DFT results

Calculations on cubic Ce₃Ni₆Si₂ in Im3̄m with DFT (r2SCAN) yield a net magnetic moment μ of 0.27 μB/atom.